First-principles data

TlTaCs₂Po₄ (I4̄2m, No. 121) by r2SCAN+rVV10 => heat of formation -0.6 eV per atom
PaSiAs (I4/mmm, No. 139) by r2SCAN+rVV10 => heat of formation -0.8 eV per atom
MgNa₂Si₅O₁₂ (C2, No. 5) by r2SCAN => heat of formation -2.9 eV per atom
WVSi4 (P4/mmm) by PBE => heat of formation -0.4 eV per atom